Computed values

Crystal, Symmetry, Functional, Result
V₂SiO₅, "Fddd, no. 70", r²SCAN+U, elastic constant C44 50.7 GPa; elastic constant C55 56.0 GPa; elastic constant C66 107 GPa
intermetallic SrPd₂In₅, "Immm, no. 71", r2SCAN meta-GGA, elastic constant C44 30.3 GPa; elastic constant C55 26.8 GPa; elastic constant C66 35.4 GPa
tin phosphide SnP₄, "P2₁/c, no. 14", r2SCAN meta-GGA, elastic constant C46 5.8 GPa
titanium tantalum boride TiTa₂B₆, "P6/mmm, no. 191", r2SCAN meta-GGA, elastic constant C11 659 GPa; elastic constant C12 115 GPa; elastic constant C13 169 GPa; elastic constant C33 490 GPa; elastic constant C44 254 GPa
C₃H₅NO₂SZn, "P2₁2₁2₁, no. 19", r²SCAN+rVV10, elastic constant C11 35.6 GPa; elastic constant C12 11.7 GPa; elastic constant C13 15.1 GPa; elastic constant C22 51.2 GPa; elastic constant C23 15.5 GPa; elastic constant C33 51.9 GPa
tantalum iron silicide Ta₄FeSi, "P4/mcc, no. 124", r2SCAN meta-GGA, elastic constant C11 365 GPa; elastic constant C12 143 GPa; elastic constant C13 139 GPa; elastic constant C33 397 GPa; elastic constant C44 128 GPa; elastic constant C66 132 GPa
beta-Li₃Sb, -, r2SCAN meta-GGA, elastic constant C11 48.6 GPa; elastic constant C12 26.1 GPa; elastic constant C44 50.5 GPa
holmium molybdenum carbide Ho₂Mo₂C₃, "C2/m, no. 12", r2SCAN meta-GGA, elastic constant C46 11.1 GPa